Calculated properties

With r²SCAN shifted to the HSE06 gap, we obtain for BaAs2O6 (C2/c, monoclinic) an onset of direct absorption at 1 per μm of 5.41 eV, a calculated onset above band gap of 0.41 eV, an onset of direct absorption at 10 per μm of 6.25 eV, a direct absorption at 589 nm of 0.00 per μm and an efficiency of an ideal solar cell 0.5 μm thick by direct absorption of 0.0 %.